First-principles data

Task: estimate the r2SCAN+rVV10 result for Y$_2$NBr$_2$Cl (space group C2/m).
Answer: energy above hull 0.0 meV/atom, cohesive energy 5.23 eV/atom and density 4.51 g/cm³

Task: estimate the r2SCAN+rVV10 result for ordered Cs$_{0.5}$Li$_{0.5}$GaI$_4$ (space group R$\bar{3}$).
Answer: energy above hull 2 meV/atom, cohesive energy 2.62 eV/atom, density 4.61 g/cm³ and formation energy with spin-orbit coupling -0.929 eV/atom

Task: estimate the r²SCAN result for PaCmO4 (space group R-3m).
Answer: energy above hull 0.0 meV/atom, cohesive energy 7.47 eV/atom, density 11.01 g/cm³, net moment 0.00 μB per formula unit and formation energy with spin-orbit coupling -3.882 eV/atom

Task: estimate the r2SCAN+U result for AmVSi$_2$O$_7$ (space group C2).
Answer: energy above hull 45 meV/atom, density 5.83 g/cm³ and formation energy with spin-orbit coupling -3.046 eV/atom

Q: What does r2SCAN+rVV10 give for Ca$_4$Te$_3$I$_2$ (space group C2/m)?
A: The energy above hull is 44 meV/atom, the cohesive energy is 4.00 eV/atom, the density is 4.15 g/cm³ and the formation energy with spin-orbit coupling is -1.844 eV/atom.

Q: What does r2SCAN+rVV10 give for RbTl2NbBr8 (space group P2/m)?
A: The energy above hull is 68 meV/atom, the cohesive energy is 3.13 eV/atom, the density is 4.89 g/cm³ and the formation energy with spin-orbit coupling is -1.086 eV/atom.

Task: estimate the r2SCAN+rVV10 result for LiTl$_2$Cl$_3$ (space group Pnma).
Answer: energy above hull 24 meV/atom, cohesive energy 3.20 eV/atom, density 5.39 g/cm³ and formation energy with spin-orbit coupling -1.434 eV/atom

Q: What does r2SCAN+rVV10 give for C$_{10}$H$_{12}$CuN$_4$O$_6$S$_2$ (space group P$\bar{1}$)?
A: The energy above hull is 211 meV/atom, the cohesive energy is 4.73 eV/atom and the density is 1.94 g/cm³.

Q: What does r²SCAN give for NaAcO$_2$ (space group I4$_1$/amd)?
A: The energy above hull is 0.0 meV/atom, the cohesive energy is 5.37 eV/atom, the density is 6.41 g/cm³ and the formation energy with spin-orbit coupling is -2.797 eV/atom.

Task: estimate the r2SCAN+U result for LiMo6Cl13 (space group P-1).
Answer: energy above hull 289 meV/atom and density 3.24 g/cm³

Task: estimate the r2SCAN+U result for Ca$_5$MnO$_6$ (space group C2/m).
Answer: energy above hull 16 meV/atom and density 3.66 g/cm³

Task: estimate the r²SCAN result for monoclinic Ca3UP4 (space group P2/c).
Answer: energy above hull 57 meV/atom, cohesive energy 4.45 eV/atom, density 4.19 g/cm³ and formation energy with spin-orbit coupling -1.312 eV/atom